Simulation summary

Q: What does DFT (r2SCAN) give for NaNF (P2_1/c, monoclinic)?
A: The nearest-neighbour spacing d(N–N) is 1.09 Å and the nearest-neighbour Na–F distance is 2.27 Å.

Q: What does DFT (r2SCAN) give for Sc5Al2Sn (I4/mcm)?
A: The nearest-neighbour Sc–Al distance is 2.87 Å and the nearest-neighbour Sc–Sn distance is 3.03 Å.

Q: What does r²SCAN+U+rVV10 give for RbV2Br6 (C2/m, monoclinic)?
A: The nearest-neighbour V–Br distance is 2.58 Å and the nearest-neighbour Rb–Br distance is 3.37 Å.

Task: estimate the r²SCAN+rVV10 result for Rb2Sn2SeS2 (C2/m, monoclinic).
Answer: nearest-neighbour Sn–S distance 2.62 Å, nearest-neighbour Sn–Se distance 2.67 Å and nearest-neighbour Rb–S distance 3.31 Å